Calculated properties

We ran DFT (r2SCAN) on FeHfRuZr (space group F4̄3m, #216) and found that its unit-cell volume (16 atoms) is 264.3 Å³.
We ran r2SCAN+U+rVV10 on Cl₆FeMn₂ (space group P4₂/mnm, #136) and found that its conventional cell volume (18 atoms) is 393.8 Å³.
When CuSc₂Si (space group P2₁/m, #11) is calculated with r2SCAN+rVV10, the unit cell volume is 143.2 Å³ and the number of formula units Z is 2.
When AuGaHf₄N₂ (space group P6̄m2, #187) is calculated with MACE-MPA-0 (machine-learned potential), the unit-cell volume (8 atoms) is 124.9 Å³ and the volume per atom is 15.61 Å³.
When Ba₃Lu₄O₉ (space group R32, #155) is calculated with hybrid DFT (HSE06), the unit cell volume (hexagonal axes) is 780.0 Å³ and the number of formula units Z is 3.
When Al₇Bi₄CrO₁₈ (space group P2, #3) is calculated with r2SCAN+U, the unit cell volume (Z = 1) is 363.0 Å³ and the volume per atom is 12.10 Å³.
When CoMn₂Zn (space group P4mm, #99) is calculated with DFT (r2SCAN), the conventional cell volume (4 atoms) is 53.83 Å³.
We ran DFT (PBEsol) on RuPdGe (space group P4/nmm) and found that its volume of the unit cell is 90.19 Å³, its number of atoms in the cell is 6 and its volume per atom is 15.03 Å³.